{"formula": "Mg2IrAg", "sg": "P4/mmm", "xc": "r2SCAN", "density of states at the Fermi energy including spin-orbit interaction [per eV per atom]": 0.30}
{"formula": "Cu₂HfIn₂Ni₂Zr", "sg": "P4̄m2", "xc": "r2SCAN", "density of states at the Fermi energy including spin-orbit interaction [per eV per atom]": 0.38}
{"formula": "Au₄KSn₆", "sg": "Fddd", "xc": "r2SCAN", "density of states at the Fermi energy including spin-orbit interaction [per eV per atom]": 0.29}
{"formula": "Ba7BiTe5", "sg": "Cmcm", "xc": "r²SCAN+rVV10", "density of states at the Fermi energy including spin-orbit interaction [per eV per atom]": 0.17}
{"formula": "Ni₃Pt₂", "sg": "R3̄m", "xc": "r2SCAN", "density of states at the Fermi energy including spin-orbit interaction [per eV per atom]": 1.01, "atomization energy per atom with SOC [eV atom⁻¹]": 4.84}
{"formula": "Ag₄Pt₇", "sg": "C2/m", "xc": "r2SCAN", "density of states at the Fermi energy including spin-orbit interaction [per eV per atom]": 0.77}
{"formula": "Pd₉TaTi₂", "sg": "P4/mmm", "xc": "r2SCAN", "density of states at the Fermi energy including spin-orbit interaction [per eV per atom]": 0.67}
{"formula": "FePd5Au2", "sg": "I4/mmm", "xc": "r2SCAN", "density of states at the Fermi energy including spin-orbit interaction [per eV per atom]": 0.70}
{"formula": "BiSbSe₅Sr₂", "sg": "Cmc2₁", "xc": "r²SCAN+rVV10", "density of states at the Fermi energy including spin-orbit interaction [per eV per atom]": 0.06}
{"formula": "Ce₅P₆Pu", "sg": "C2/m", "xc": "r2SCAN", "density of states at the Fermi energy including spin-orbit interaction [per eV per atom]": 1.15}
{"formula": "C36 TaZn₂", "sg": "P6₃/mmc", "xc": "r2SCAN", "density of states at the Fermi energy including spin-orbit interaction [per eV per atom]": 0.30, "atomization energy per atom with SOC [eV atom⁻¹]": 3.65}
{"formula": "GeIr₂Sb", "sg": "Pmc2₁", "xc": "r2SCAN", "density of states at the Fermi energy including spin-orbit interaction [per eV per atom]": 0.16}
{"formula": "IrLa₂Sr", "sg": "R3̄m", "xc": "r2SCAN", "density of states at the Fermi energy including spin-orbit interaction [per eV per atom]": 0.86}
{"formula": "SbSe", "sg": "P3̄m1", "xc": "r²SCAN+rVV10", "density of states at the Fermi energy including spin-orbit interaction [per eV per atom]": 0.05}
{"formula": "AlPd₄Sn", "sg": "Pnma", "xc": "r2SCAN", "density of states at the Fermi energy including spin-orbit interaction [per eV per atom]": 0.33}
{"formula": "IrLa₂Pd", "sg": "Amm2", "xc": "r2SCAN", "density of states at the Fermi energy including spin-orbit interaction [per eV per atom]": 0.55}
{"formula": "AuSb₅Sn₄", "sg": "I4/mmm", "xc": "r²SCAN+rVV10", "density of states at the Fermi energy including spin-orbit interaction [per eV per atom]": 0.49}
{"formula": "Y5Cu4Au", "sg": "P4/mmm", "xc": "r2SCAN", "density of states at the Fermi energy including spin-orbit interaction [per eV per atom]": 0.53}
{"formula": "Ag₂Po", "sg": "P2₁/c", "xc": "r2SCAN", "density of states at the Fermi energy including spin-orbit interaction [per eV per atom]": 0.04}
{"formula": "AsGePt", "sg": "P2₁/c", "xc": "r2SCAN", "density of states at the Fermi energy including spin-orbit interaction [per eV per atom]": 0.003}
{"formula": "Ba₂BiInPd₆", "sg": "C2/m", "xc": "r2SCAN", "density of states at the Fermi energy including spin-orbit interaction [per eV per atom]": 0.49}
{"formula": "IrRh₃Sn₄", "sg": "Pm", "xc": "r2SCAN", "density of states at the Fermi energy including spin-orbit interaction [per eV per atom]": 0.40}
{"formula": "Pt6Ga8Al", "sg": "R-3", "xc": "r2SCAN", "density of states at the Fermi energy including spin-orbit interaction [per eV per atom]": 0.21}
{"formula": "NiPt₄V", "sg": "Cmmm", "xc": "r2SCAN", "density of states at the Fermi energy including spin-orbit interaction [per eV per atom]": 0.90, "atomization energy per atom with SOC [eV atom⁻¹]": 5.35}